InBi [P4/mmm, #123], pressurized to 1 GPa / LDA (remark: doubtful) / mean magnitude of the group velocity on the Fermi surface: 8.478 10⁵ m/s
W3Ti [Fm-3m, #225], using the W3Mo cell parameters / r²SCAN / mean magnitude of the group velocity on the Fermi surface: 5.836 10⁵ m/s / isotropically averaged Drude plasma energy: 7.430 eV / directionally averaged resistivity–mean free path product: 6.359 10⁻¹⁶ Ω m²
NiP [Cmcm] / PBEsol / mean magnitude of the group velocity on the Fermi surface: 6.520 10⁵ m/s
Cu2GaSi [P4/mmm, #123] / r²SCAN (remark: doubtful) / mean magnitude of the group velocity on the Fermi surface: 9.182 10⁵ m/s